{"compound": "B2 titanium aluminide", "method": "EAM (force field)", "volume of the unit cell (Z = 1) [Å³]": 35.23, "volume per atom [Å³]": 17.62}
{"compound": "rhombohedral RhIr3CaSr", "space_group": "R3m, No. 160", "method": "PBEsol", "volume of the unit cell (hexagonal axes) [Å³]": 324.6, "number of atoms in the cell": 18}
{"compound": "monoclinic InB3As2SbP", "space_group": "Pm, No. 6", "method": "LDA", "volume of the unit cell [Å³]": 144.9, "number of formula units Z": 1}
{"compound": "tetragonal Ga4InAuY", "space_group": "P4/mmm, No. 123", "method": "PBEsol", "volume of the unit cell [Å³]": 138.3, "number of atoms in the cell": 7}